[PBEsol] Ca8N4Se (F-43m): ν (Hill average) = 0.399
[PBEsol] KB6 (Pm-3m): ν (Hill average) = 0.202, longitudinal acoustic velocity (polycrystalline average) = 10.85 km/s, polycrystalline transverse sound velocity = 6.627 km/s, ΘD (elastic) = 991.6 K
[PBEsol] CoNi3Cu2In2 (Fmmm): ν (Hill average) = 0.327, longitudinal acoustic velocity (polycrystalline average) = 5.081 km/s, polycrystalline transverse sound velocity = 2.576 km/s, ΘD (elastic) = 368.0 K
[r2SCAN] Sr3NiO (Pm-3m): ν (Hill average) = 0.269, longitudinal acoustic velocity (polycrystalline average) = 4.242 km/s, polycrystalline transverse sound velocity = 2.385 km/s, ΘD (elastic) = 267.4 K
[vdW-DF-cx] CaGeTe2 (P4/mmm): ν (Hill average) = 0.268, longitudinal acoustic velocity (polycrystalline average) = 3.906 km/s, polycrystalline transverse sound velocity = 2.198 km/s, ΘD (elastic) = 235.8 K
[PBEsol] Cr2MoRh6Pt3 (C2/m): ν (Hill average) = 0.254, longitudinal acoustic velocity (polycrystalline average) = 5.935 km/s, polycrystalline transverse sound velocity = 3.406 km/s, ΘD (elastic) = 469.9 K
[HSE06] Ca2MgCo2 (Immm) (remark: doubtful): ν (Hill average) = 0.374, longitudinal acoustic velocity (polycrystalline average) = 3.870 km/s, polycrystalline transverse sound velocity = 1.737 km/s, ΘD (elastic) = 201.6 K
[PBEsol] YNiSb (F-43m): ν (Hill average) = 0.245, longitudinal acoustic velocity (polycrystalline average) = 5.051 km/s, polycrystalline transverse sound velocity = 2.936 km/s, ΘD (elastic) = 354.5 K
[HSE06] Ru3GaC (Pm-3m), on the lattice of Co3GaC: ν (Hill average) = 0.310, longitudinal acoustic velocity (polycrystalline average) = 9.559 km/s, polycrystalline transverse sound velocity = 5.015 km/s, ΘD (elastic) = 777.7 K